Computed values

r2SCAN run on tetragonal CoMnCaGe2 (space group I-4m2) finished: EFG Vzz (Ca) = -1.02 ×10²¹ V/m², asymmetry parameter η of the Ca EFG tensor = 0.00, magnitude of CQ(Ca) = 1.01 MHz, max. NQR freq. (Ca) = 0.217 MHz, EFG Vzz (Mn) = 1.21 ×10²¹ V/m², asymmetry parameter η of the Mn EFG tensor = 0.00
r2SCAN run on YPd2Cu2Ag (space group Imm2) finished: EFG Vzz (Y) = -2.49 ×10²¹ V/m², asymmetry parameter η of the Y EFG tensor = 0.92, EFG Vzz (Pd) = -11.3 ×10²¹ V/m², asymmetry parameter η of the Pd EFG tensor = 0.02, magnitude of CQ(Pd) = 181 MHz, max. NQR freq. (Pd) = 54.2 MHz
r²SCAN+rVV10 run on orthorhombic Pb6WO12B2 (space group Cmcm) finished: EFG Vzz (W) = 8.85 ×10²¹ V/m², asymmetry parameter η of the W EFG tensor = 0.24, EFG Vzz (B) = 2.65 ×10²¹ V/m², asymmetry parameter η of the B EFG tensor = 0.11, magnitude of CQ(B) = 2.60 MHz, max. NQR freq. (B) = 1.30 MHz
r2SCAN run on tetragonal Pd5SiSb (space group P4/mmm) finished: EFG Vzz (Si) = -0.09 ×10²¹ V/m², asymmetry parameter η of the Si EFG tensor = 0.00, EFG Vzz (Sb) = 5.01 ×10²¹ V/m², asymmetry parameter η of the Sb EFG tensor = 0.00, magnitude of CQ(Sb) = 65.7 MHz, max. NQR freq. (Sb) = 19.7 MHz
r2SCAN run on monoclinic TcCa2Na3O6 (space group C2/m) finished: EFG Vzz (Ca) = 2.66 ×10²¹ V/m², asymmetry parameter η of the Ca EFG tensor = 0.19, magnitude of CQ(Ca) = 2.62 MHz, max. NQR freq. (Ca) = 0.560 MHz, EFG Vzz (Tc) = -9.70 ×10²¹ V/m², asymmetry parameter η of the Tc EFG tensor = 0.30
r2SCAN run on MgCu6Al6 (space group Immm) finished: EFG Vzz (Mg) = -0.12 ×10²¹ V/m², asymmetry parameter η of the Mg EFG tensor = 0.67, magnitude of CQ(Mg) = 0.566 MHz, max. NQR freq. (Mg) = 0.158 MHz
r2SCAN run on orthorhombic Al2Ag10Ca (space group Fmmm) finished: EFG Vzz (Ca) = -0.30 ×10²¹ V/m², asymmetry parameter η of the Ca EFG tensor = 0.89, magnitude of CQ(Ca) = 0.296 MHz, max. NQR freq. (Ca) = 0.058 MHz, EFG Vzz (Al) = -0.85 ×10²¹ V/m², asymmetry parameter η of the Al EFG tensor = 0.25
r2SCAN run on YPd2Si (space group Pnma) finished: EFG Vzz (Y) = 4.39 ×10²¹ V/m², asymmetry parameter η of the Y EFG tensor = 0.68, EFG Vzz (Pd) = -6.33 ×10²¹ V/m², asymmetry parameter η of the Pd EFG tensor = 0.64, magnitude of CQ(Pd) = 101 MHz, max. NQR freq. (Pd) = 28.4 MHz
r2SCAN run on rhombohedral Y8NSe3S3 (space group R-3m) finished: EFG Vzz (S) = 0.97 ×10²¹ V/m², asymmetry parameter η of the S EFG tensor = 0.41, magnitude of CQ(S) = 1.63 MHz, max. NQR freq. (S) = 0.838 MHz
r2SCAN run on orthorhombic Fe2LaSiC (space group Cmcm) finished: EFG Vzz (La) = -8.42 ×10²¹ V/m², asymmetry parameter η of the La EFG tensor = 0.65, magnitude of CQ(La) = 42.0 MHz, max. NQR freq. (La) = 8.58 MHz, EFG Vzz (Fe) = -4.17 ×10²¹ V/m², asymmetry parameter η of the Fe EFG tensor = 0.98
r2SCAN run on hexagonal LaSrSi4N7 (space group P6_3mc) finished: EFG Vzz (Sr) = 0.52 ×10²¹ V/m², asymmetry parameter η of the Sr EFG tensor = 0.00, magnitude of CQ(Sr) = 3.83 MHz, max. NQR freq. (Sr) = 0.638 MHz, EFG Vzz (La) = -5.47 ×10²¹ V/m², asymmetry parameter η of the La EFG tensor = 0.00
r²SCAN+rVV10 run on triclinic C7H11NO5 (space group P-1) finished: EFG Vzz (N) = -1.84 ×10²¹ V/m², asymmetry parameter η of the N EFG tensor = 0.18, magnitude of CQ(N) = 0.909 MHz, max. NQR freq. (N) = 0.722 MHz